First-principles data

| Crystal | Space group | Case | Functional | Result |
|---|---|---|---|---|
| Gd4Zn5Ge6 | Cmc21 | - | r2SCAN meta-GGA | convex hull distance ΔE<sub>hull</sub> 0.0 meV per atom; E<sub>coh</sub> 3.73 eV/atom; N(E<sub>F</sub>) 0.08 per eV per atom; band-structure Sommerfeld coefficient γ<sub>band</sub> 2.9 mJ/(mol K²); crystal density 7.62 g/cm³ |
| orthorhombic Zn<sub>9</sub>Pd<sub>2</sub>Y<sub>3</sub> | Immm | - | r2SCAN meta-GGA | convex hull distance ΔE<sub>hull</sub> 12 meV per atom; E<sub>coh</sub> 2.92 eV/atom; N(E<sub>F</sub>) 0.49 per eV per atom; band-structure Sommerfeld coefficient γ<sub>band</sub> 16.2 mJ/(mol K²); crystal density 7.27 g/cm³ |
| tetragonal Al<sub>3</sub>LaSi | I4mm | - | r2SCAN meta-GGA | convex hull distance ΔE<sub>hull</sub> 51 meV per atom; E<sub>coh</sub> 4.27 eV/atom; N(E<sub>F</sub>) 0.39 per eV per atom; band-structure Sommerfeld coefficient γ<sub>band</sub> 4.65 mJ/(mol K²); crystal density 4.08 g/cm³ |
| rhombohedral RuV<sub>8</sub>Nb<sub>3</sub> | R3m | - | r2SCAN meta-GGA | convex hull distance ΔE<sub>hull</sub> 91 meV per atom; E<sub>coh</sub> 5.31 eV/atom; N(E<sub>F</sub>) 0.56 per eV per atom; band-structure Sommerfeld coefficient γ<sub>band</sub> 16.0 mJ/(mol K²); crystal density 7.43 g/cm³ |
| orthorhombic SnHgAg<sub>2</sub>Se<sub>2</sub>S<sub>2</sub> | Fmm2 | - | r2SCAN+rVV10 | S<sub>vib</sub>(50 K) 89.6 J/(mol K); S<sub>vib</sub>(100 K) 168.8 J/(mol K); S<sub>vib</sub>(200 K) 280.8 J/(mol K); S<sub>vib</sub>(298 K) 354.4 J/(mol K); S<sub>vib</sub>(600 K) 490.4 J/(mol K); S<sub>vib</sub>(1000 K) 591.2 J/(mol K) |
| InTaO4 | Cmmm | - | DFT (PBEsol) | α<sub>V</sub>/3 (300 K) 5.460 ppm/K; overall Grueneisen parameter (T = 300 K) 1.133; Cp (300 K) 115.92 J/(mol K); entropy at 298.15 K 125.82 J/(mol K) |
| orthorhombic Mo<sub>3</sub>WTa<sub>4</sub> | Pmmm | - | r2SCAN meta-GGA | convex hull distance ΔE<sub>hull</sub> 7 meV per atom; E<sub>coh</sub> 7.26 eV/atom; N(E<sub>F</sub>) 0.67 per eV per atom; band-structure Sommerfeld coefficient γ<sub>band</sub> 12.72 mJ/(mol K²); crystal density 14.88 g/cm³; formation energy per atom including spin-orbit coupling -0.176 eV/atom |
| tetragonal Ni<sub>8</sub>Pt | I4/mmm | - | PBEsol+DMFT | Sommerfeld coefficient 169.74 mJ/(mol K²) |
| cubic AlCo<sub>7</sub> | Fm-3m | - | PBEsol+DMFT | Sommerfeld coefficient 91.68 mJ/(mol K²) |
| tetragonal Ni<sub>5</sub>MnGe | P4/mmm | - | r2SCAN meta-GGA | convex hull distance ΔE<sub>hull</sub> 115 meV per atom; E<sub>coh</sub> 4.46 eV/atom; N(E<sub>F</sub>) 0.69 per eV per atom; band-structure Sommerfeld coefficient γ<sub>band</sub> 11.41 mJ/(mol K²); crystal density 8.31 g/cm³ |
| orthorhombic MoTa<sub>2</sub>N<sub>3</sub> | Pmc2<sub>1</sub> | (010) surface, 8.9 Å film | PBEsol+DMFT | Sommerfeld coefficient 11.844 mJ/(mol K²) |
| Sr2ZnNi3Si4N2 | C222 | - | PBEsol+DMFT | Sommerfeld coefficient 10.44 mJ/(mol K²) |
| orthorhombic Cu<sub>4</sub>YCa | Immm | - | r2SCAN meta-GGA | convex hull distance ΔE<sub>hull</sub> 38 meV per atom; E<sub>coh</sub> 3.77 eV/atom; N(E<sub>F</sub>) 0.58 per eV per atom; band-structure Sommerfeld coefficient γ<sub>band</sub> 8.16 mJ/(mol K²); crystal density 5.65 g/cm³ |
| fergusonite lanthanum orthoniobate (LaNbO4) | - | - | r2SCAN meta-GGA | S<sub>vib</sub>(50 K) 9.6 J/(mol K); S<sub>vib</sub>(100 K) 35.4 J/(mol K); S<sub>vib</sub>(200 K) 87.0 J/(mol K); S<sub>vib</sub>(298 K) 129.6 J/(mol K); S<sub>vib</sub>(600 K) 220.2 J/(mol K); S<sub>vib</sub>(1000 K) 293.4 J/(mol K) |
| orthorhombic Ga<sub>9</sub>Cu<sub>2</sub>Mg<sub>3</sub> | Immm | - | r2SCAN meta-GGA | convex hull distance ΔE<sub>hull</sub> 48 meV per atom; E<sub>coh</sub> 2.84 eV/atom; N(E<sub>F</sub>) 0.27 per eV per atom; band-structure Sommerfeld coefficient γ<sub>band</sub> 9.1 mJ/(mol K²); crystal density 5.84 g/cm³ |
| rhombohedral ZnTi<sub>2</sub>N | R-3m | - | PBEsol+DMFT | Sommerfeld coefficient 8.464 mJ/(mol K²) |
| tetragonal Pd<sub>4</sub>MnSr<sub>2</sub>Ge<sub>3</sub> | P-4m2 | - | r2SCAN meta-GGA | convex hull distance ΔE<sub>hull</sub> 42 meV per atom; E<sub>coh</sub> 4.16 eV/atom; N(E<sub>F</sub>) 0.44 per eV per atom; band-structure Sommerfeld coefficient γ<sub>band</sub> 10.4 mJ/(mol K²); crystal density 7.32 g/cm³ |
| monoclinic chromium diphosphide (CrP<sub>2</sub>) | C2/m | (100) surface, 7.1 Å film | PBEsol+DMFT | Sommerfeld coefficient 5.739 mJ/(mol K²) |
| spinel zinc thiochromite (ZnCr2S4) | - | - | r2SCAN meta-GGA | S<sub>vib</sub>(50 K) 8.4 J/(mol K); S<sub>vib</sub>(100 K) 39.2 J/(mol K); S<sub>vib</sub>(200 K) 110.6 J/(mol K); S<sub>vib</sub>(298 K) 168.0 J/(mol K); S<sub>vib</sub>(600 K) 282.1 J/(mol K); S<sub>vib</sub>(1000 K) 368.9 J/(mol K) |
| CsCuTe4 | P212121 | - | r2SCAN+rVV10, quasi-harmonic to first order, at constant pressure, with the electrons' part, if any | r2SCAN-calculated heat capacity Cp at 300 K 150.0 J/(mol K) |
| rhombohedral Nd<sub>3</sub>Ce<sub>5</sub>N<sub>8</sub> | R-3m | - | r2SCAN meta-GGA | convex hull distance ΔE<sub>hull</sub> 1 meV per atom; N(E<sub>F</sub>) 0.68 per eV per atom; band-structure Sommerfeld coefficient γ<sub>band</sub> 25.4 mJ/(mol K²); crystal density 7.79 g/cm³; total magnetic moment without the Nd 4f contribution 3.08 μB per formula unit |
| tetragonal Ir<sub>3</sub>Fe | P4/mmm | +1.2% biaxial strain in the (110) plane | PBEsol+DMFT | Sommerfeld coefficient 15.632 mJ/(mol K²) |
| CaMg14Zr | P-6m2 | - | r2SCAN meta-GGA | convex hull distance ΔE<sub>hull</sub> 65 meV per atom; E<sub>coh</sub> 1.95 eV/atom; N(E<sub>F</sub>) 0.53 per eV per atom; band-structure Sommerfeld coefficient γ<sub>band</sub> 20.0 mJ/(mol K²); crystal density 2.07 g/cm³ |
| orthorhombic Al<sub>2</sub>Te<sub>2</sub>Se | Imm2 | - | r2SCAN+rVV10 | S<sub>vib</sub>(50 K) 29.0 J/(mol K); S<sub>vib</sub>(100 K) 71.0 J/(mol K); S<sub>vib</sub>(200 K) 133.5 J/(mol K); S<sub>vib</sub>(298 K) 177.5 J/(mol K); S<sub>vib</sub>(600 K) 260.5 J/(mol K); S<sub>vib</sub>(1000 K) 323.5 J/(mol K) |
| tetragonal Pt<sub>4</sub>ZrSc<sub>3</sub> | I4/mmm | - | r2SCAN meta-GGA | convex hull distance ΔE<sub>hull</sub> 72 meV per atom; E<sub>coh</sub> 6.28 eV/atom; N(E<sub>F</sub>) 0.69 per eV per atom; band-structure Sommerfeld coefficient γ<sub>band</sub> 13.04 mJ/(mol K²); crystal density 11.59 g/cm³; formation energy per atom including spin-orbit coupling -1.198 eV/atom |
| tetragonal Co<sub>2</sub>LaSiP | I4mm | (100) surface, 5.9 Å film | PBEsol+DMFT | Sommerfeld coefficient 12.450 mJ/(mol K²) |
| rhombohedral Ba<sub>2</sub>Ge<sub>4</sub>Te<sub>3</sub>Se<sub>7</sub> | R32 | - | r2SCAN+rVV10, harmonic | band-edge frequency ratio f<sub>upper</sub>/f<sub>lower</sub> of the first phononic bandgap calculated with r2SCAN (1 if no gap exists) 1.05; zero-point energy E<sub>ZP</sub> from r2SCAN phonons 24.1 meV per atom; vibrational contribution to the entropy at 298 K using the r²SCAN functional 706 J/(mol K) |
| monoclinic HgCdMgS<sub>3</sub> | Cm | - | DFT (PBEsol) | lowest zone-center optical phonon frequency (negative if imaginary) 36.90 cm^-1; α<sub>V</sub>/3 (300 K) 2.566 ppm/K; overall Grueneisen parameter (T = 300 K) 0.293; Cp (300 K) 137.16 J/(mol K); entropy at 298.15 K 213.72 J/(mol K) |
| orthorhombic SnPd<sub>6</sub>Li<sub>5</sub> | Cmmm | - | r2SCAN meta-GGA | convex hull distance ΔE<sub>hull</sub> 0.0 meV per atom; E<sub>coh</sub> 3.48 eV/atom; N(E<sub>F</sub>) 0.22 per eV per atom; band-structure Sommerfeld coefficient γ<sub>band</sub> 6.2 mJ/(mol K²); crystal density 7.92 g/cm³; formation energy per atom including spin-orbit coupling -0.498 eV/atom |
| TlBiP2S6 | P21 | - | r2SCAN meta-GGA | heat capacity at 50 K and constant volume 81 J/(mol K); heat capacity at 100 K and constant volume 137 J/(mol K); heat capacity at 200 K and constant volume 193 J/(mol K); heat capacity at 298 K and constant volume 217 J/(mol K); heat capacity at 600 K and constant volume 240 J/(mol K); heat capacity at 1000 K and constant volume 246 J/(mol K) |
| hexagonal InCu<sub>5</sub> | P-62m | - | r2SCAN meta-GGA | convex hull distance ΔE<sub>hull</sub> 35 meV per atom; E<sub>coh</sub> 3.63 eV/atom; N(E<sub>F</sub>) 0.28 per eV per atom; band-structure Sommerfeld coefficient γ<sub>band</sub> 3.96 mJ/(mol K²); crystal density 9.19 g/cm³ |
| tetragonal Sn<sub>3</sub>ZnPt<sub>4</sub>Y<sub>2</sub> | P-4m2 | - | r2SCAN meta-GGA | convex hull distance ΔE<sub>hull</sub> 123 meV per atom; E<sub>coh</sub> 5.06 eV/atom; N(E<sub>F</sub>) 0.48 per eV per atom; band-structure Sommerfeld coefficient γ<sub>band</sub> 11.3 mJ/(mol K²); crystal density 11.03 g/cm³; formation energy per atom including spin-orbit coupling -0.811 eV/atom |